Computed values

* orthorhombic Cs-Au compound CsAu3 (Cmcm): DFT (r2SCAN) unit cell volume 500.3 Å³, number of formula units Z 4, volume per atom 31.27 Å³
* AlB2-type VB2 (P6/mmm): PET-MAD-S 1.6 (machine-learned potential) unit cell volume 23.16 Å³, number of atoms in the cell 3
* rhombohedral zinc indium scandium oxide (Zn3InScO6) (R3m): DFT (r2SCAN) unit cell volume (hexagonal axes, 33 atoms) 414.6 Å³, volume per atom 12.56 Å³
* Pb2ScSbO6 (C2/c): DFT (r2SCAN) unit cell volume (40 atoms) 534.4 Å³
* Nb2CrCo (P4/mmm): HISS unit cell volume 56.78 Å³, number of atoms in the cell 4
* monoclinic Li3PTe2S2 (Pc): DFT-PBEsol unit cell volume (16 atoms) 378.3 Å³
* tetragonal Ni-Ag-Ga compound Ni5AgGa4 (P4/mmm): DFT (r2SCAN) unit cell volume 122.9 Å³, number of atoms in the cell 10
* cubic barium magnesium telluride (Ba3MgTe4) (Pm-3m): DFT (r2SCAN) unit cell volume (Z = 1) 325.5 Å³, volume per atom 40.69 Å³
* tetragonal strontium zirconium niobium oxide (Sr2ZrNbO6) (P4/mmm): DFT-PBE unit cell volume 139.6 Å³, number of formula units Z 1
* FeSi-type RuSi: DFT-PBEsol unit cell volume 103.6 Å³, number of formula units Z 4
* Er2Pd5Au5 (C2/m): DFT (r2SCAN) unit cell volume 415.0 Å³, number of atoms in the cell 24, volume per atom 17.29 Å³
* Ba4AsI5 (C2/m): rev-vdW-DF2 unit cell volume (Z = 2) 974.5 Å³, volume per atom 48.72 Å³
* Cu (R-3m): vdW-DF-cx unit cell volume (hexagonal axes, 9 atoms) 102.8 Å³, volume per atom 11.42 Å³
* orthorhombic Cd4STe3 (Pmn2_1): DFT-PBEsol unit cell volume (16 atoms) 504.5 Å³
* rhombohedral Zn2SSe (R3m): DFT-PBEsol unit cell volume (hexagonal axes) 249.5 Å³, number of formula units Z 3
* rhombohedral Ga4InP3As2 (R3m): DFT-PBE unit cell volume (hexagonal axes, 30 atoms) 693.5 Å³, volume per atom 23.12 Å³
* hexagonal La-Ti-Bi compound La3TiBi5 (P6_3/mcm): r2SCAN+rVV10 unit cell volume 531.4 Å³, number of atoms in the cell 18
* rhombohedral hafnium titanium nitride (Hf3TiN4) (R-3m): DFT (r2SCAN) unit cell volume (hexagonal axes) 266.4 Å³, number of atoms in the cell 24
* NbSnS4 (P2/m): PBE+D3(BJ) unit cell volume (6 atoms) 126.7 Å³
* cubic Nb-Ag compound Nb3Ag (Pm-3m): DFT-PBE unit cell volume 72.35 Å³, number of atoms in the cell 4, volume per atom 18.09 Å³
* rhombohedral EuOHCl (R3m): r2SCAN+rVV10 unit cell volume (hexagonal axes) 212.4 Å³, number of formula units Z 3
* monoclinic La-Pd-Zn-Sn compound La2Pd2ZnSn (Pc): PET-OMAD-S (machine-learned potential) unit cell volume 276.3 Å³, number of formula units Z 2
* tetragonal Zr4CN3 (I4/mmm): r2SCAN+rVV10+SOC unit cell volume 195.9 Å³, number of atoms in the cell 16
* tetragonal cobalt gallium antimonide (Co9Ga8Sb2) (I4/mmm): DFT (r2SCAN) unit cell volume 505.4 Å³, number of atoms in the cell 38, volume per atom 13.30 Å³
* monoclinic LaRbKSbSe4 (P2/m): PET-OMat-S (machine-learned potential) unit cell volume (8 atoms) 260.8 Å³
* FeCo7 (Im-3m): DFT (r2SCAN) unit cell volume (Z = 2) 177.0 Å³
* CuPt-ordered AlInP2 (R3m): TPSS unit cell volume (hexagonal axes) 279.8 Å³, number of atoms in the cell 12
* orthorhombic Cu-Sn compound CuSn5 (Cmmm): AM05 unit cell volume 282.5 Å³, number of atoms in the cell 12
* tetragonal Ta-Tc-Ir-Al compound TaTcIrAl (P4_2/mmc): PET-OMAD-S (machine-learned potential) unit cell volume 117.4 Å³, number of formula units Z 2, volume per atom 14.68 Å³
* hexagonal Ti-Ta-Ru compound TiTaRu2 (P-6m2): DFT-PBE unit cell volume 62.29 Å³, number of formula units Z 1
* Ag12Al5Sn (P-62m): hybrid DFT (HSE06) unit cell volume 312.0 Å³, number of formula units Z 1
* tetragonal palladium boride (Pd2B) (I4/mcm): DFT (r2SCAN) unit cell volume 140.8 Å³, number of atoms in the cell 12